Computed values

| Formula | Symmetry | Method | Real relative permittivity (n² − k²) at 633 nm | Dielectric loss factor ε″ at 633 nm wavelength |
|---|---|---|---|---|
| Mg-Rh-In compound Mg8Rh2In | C2/m, No. 12 | DFT (r2SCAN) | -16 | 19 |